Simulation summary

Crystal & Space group & Case & Method & Remark & Result \\
\hline
Ba4MnTa3O12 & Im-3m & - & r2SCAN & - & average manganese spin moment with its induced spin polarisation included 3.99 μB \\
Rh$_2$B & Pnma, no. 62 & - & r2SCAN & - & Eliashberg coupling constant λ 0.56; percentage of the electron-phonon coupling constant λ from the three lowest branches 28 %; critical temperature for superconductivity 1.9 K; T$_c$^aniso 2.0 K; superconducting transition temperature from the McMillan formula 2.2 K; Allen–Dynes T$_c$ 2.3 K \\
Cd$_3$Sc$_2$Ge$_3$O$_{12}$ & Ia$\bar{3}$d, no. 230 & - & r2SCAN with spin–orbit coupling & - & VB spin splitting 0.00 meV; VB spin-splitting coefficient α 0.00 eV Å; energy separation of the spin-split conduction bands 0.00 meV; SOC-induced spin-splitting parameter α (conduction band) 0.00 eV Å \\
Ag5BiSe4 & C2/m & - & r2SCAN & - & principal component of the electric field gradient at the bismuth site 6.35 ×10²¹ V/m²; asymmetry parameter of the electric field gradient at Bi 0.92; Bi quadrupolar coupling constant C$_Q$ (absolute value) 64.8 MHz; maximum bismuth nuclear quadrupole resonance (NQR) frequency 10.0 MHz \\
MnFe2Ni & P4/mmm & at 2.5 GPa & PBEsol & doubtful & lowest zone-centre optic mode frequency (negative when imaginary) 191.5 cm⁻¹ \\
crystalline YZrN$_2$ gate on amorphous Al$_2$O$_3$, interfacial oxygen 7 nm⁻² & - & - & r2SCAN & a learned potential made the glass & Φ$_m$,vac (separated metal slab) 4.576 eV \\
orthorhombic perovskite strontium zirconate & Pnma, no. 62 & single point on the r2SCAN geometry & mBJ & - & calculated minimum direct band gap 4.74 eV \\
Sr$_3$LaMg$_4$ & P4/mmm, no. 123 & - & r2SCAN & - & bulk modulus B$_0$ 23 GPa \\
Ti$_4$GaSn & P$\bar{6}$m2, no. 187 & - & HSE12s & without LO-TO splitting & top zone-centre optical mode 321 cm⁻¹ \\
Ag$_2$Au$_9$Ge & P4/mmm, no. 123 & - & r2SCAN & - & Drude plasma frequency 5.74 eV; Fermi-surface rms average of v$_F$ 7.81 ×10⁵ m/s; product of electrical resistivity ρ and carrier mean free path λ 12.8 ×10⁻¹⁶ Ω m²; minimum plasma frequency 5.52 eV; maximum plasma frequency 5.84 eV; best-axis ρλ 12.5 ×10⁻¹⁶ Ω m² \\
ZnGaAlS$_4$ & I$\bar{4}$, no. 82 & at a temperature of 300 K & r2SCAN & - & cubic-to-harmonic force ratio in percent at classical thermal displacements 17; four-phonon scattering as a percentage of all scattering of heat-carrying phonons 7; 100 × κ$_C$/(κ$_P$ + κ$_C$) 0.00 \\
V5CrGe2 & P-4m2 & - & r2SCAN & - & magnetization M 0.00 μ_B/atom \\
ZrTaSn$_2$S$_8$ & P2/m, no. 10 & (100)-plane biaxial strain: +2.4%, cell clamped out of plane & r2SCAN+D3(BJ) & - & calculated band gap E$_g$ 0.00 eV \\
Ba$_2$AcLaO$_4$I$_2$ & Pm, no. 6 & Amm2 ordering, 71% unlike pairs & MACE-MPA-0 (machine-learned potential) & - & volume 27.8 Å³ per atom \\
HgTiS$_2$ & R$\bar{3}$m, no. 166 & - & r2SCAN+rVV10, with independent particles & - & thin-film extinction coefficient (k) at λ = 365 nm 1.05; film refractive index at 365 nm 2.20 \\
sodium lutetium sulfide (NaLuS$_2$) & R$\bar{3}$m, no. 166 & positive charge carriers (holes) & HSE06 with spin–orbit coupling & - & maximum power factor per unit relaxation time (PF/τ) at room temperature 9.7 ×10¹⁰ W/(m K² s); maximum power factor per unit relaxation time (PF/τ) at 600 K 30 ×10¹⁰ W/(m K² s); maximum power factor per unit relaxation time (PF/τ) at 900 K 52 ×10¹⁰ W/(m K² s) \\
Ta2WB2 & P4/mbm & dilute Cu solute & r2SCAN & - & enthalpy of solution of Cu 0.83 eV; Cu solution enthalpy at saturation 0.83 eV; relaxation volume of the Cu solute 7.1 Å3; change in heat of solution ΔH$_{sol}$ on going from the elemental reference to saturation 0.00 eV \\
CaTi$_2$O$_5$ & Pmmn, no. 59 & (011) surface plane & r2SCAN & - & γ$_{surf}$ 0.99 J m-2 \\
Sc$_2$RuAu & P4/mmm, no. 123 & (101) surface plane, terminated by Ru over Sc and, on the other side, terminated by Sc over Au & r2SCAN & - & mean surface energy γ 1.76 J m-2; half the trace of the mean surface stress tensor (tensile positive) 0.6 N/m \\
MnTi$_2$Se$_2$S$_2$ & C2/m, no. 12 & - & r2SCAN & - & site-projected magnetic moment of Mn 4.15 μB; site-projected magnetic moment of Ti -0.60 μB; site-projected magnetic moment of Se 0.06 μB \\
Co3Ir5 & Cmmm & - & r2SCAN & - & bulk resistivity times mean free path along the axis where the product is largest 15.9 ×10⁻¹⁶ Ω m² \\
Fe$_6$O$_5$F$_7$ & P1, no. 1 & - & HSE06 & - & calculated minimum direct band gap 1.80 eV \\
ScMnSi & P$\bar{6}$2m, no. 189 & - & r2SCAN+DMFT at 600 K with a fixed double counting & - & DMFT-calculated visible light transmission (VLT) through a 10 nm metal layer 28 %; paramagnetic gap from the DMFT optics calculation 0.0 eV; conductivity spectral weight from 0 to 0.5 eV in DMFT, normalised to its band-theory value 65 %; DMFT absorption coefficient at 5000 nm 20.5 per μm; DMFT reflectance at 5000 nm 78 %; share of incident solar energy absorbed by a flat surface in DMFT 47.3 % \\
cubic Pt(111)/triclinic In$_4$Sn$_3$O$_{12}$(001) & - & - & r2SCAN+rVV10 with HSE06 band edges & this method failed a lab check: a barrier's change between two metals on one substrate & Schottky barrier height for electrons 0.46 eV; Schottky barrier height for holes 2.32 eV \\
Rh$_2$Si/β-Ga$_2$O$_3$(001) contact & - & - & r2SCAN & - & interfacial energy 1.43 J m-2 \\
ZrMnSi & Pnma & - & r2SCAN & - & modulus of rigidity 99 GPa; modulus of elasticity in tension 236 GPa \\
La$_3$Mo$_4$O$_{16}$F & P$\bar{1}$, no. 2 & La-site Mg, Wyckoff site 2i, x = 0.22, y = 0.72, z = 0.38 & r2SCAN with HSE06 band edges & further charges may be stable & acceptor level (−/0) above E$_v$ 1.27 eV; acceptor level (−/0) below E$_c$ 3.82 eV \\
GaTiV$_2$O$_6$ & R3, no. 146 & - & r2SCAN+U & - & mean net atomic charge of Ga from Bader analysis 1.99 e; mean net atomic charge of Ti from Bader analysis 2.30 e; mean net atomic charge of V from Bader analysis 1.80 e; mean net atomic charge of O from Bader analysis -1.32 e \\
Ag$_3$Bi$_3$ZrSe$_8$ & R$\bar{3}$m, no. 166 & - & r2SCAN+rVV10 & - & calculated band gap E$_g$ 0.67 eV \\
ScNiRu & Imma, no. 74 & - & r2SCAN & - & perceptual lightness L* 84; a* value 0.00; color parameter b* 1; chroma (C*$_{ab}$) 1 \\
Sr$_3$PdIn$_2$ & Pnma, no. 62 & - & r2SCAN & - & bulk resistivity times mean free path along the axis where the product is largest 64.5 ×10⁻¹⁶ Ω m² \\
Ti3Co2GeC3 & P4/mmm & - & r2SCAN & - & volume 10.8 Å³ per atom \\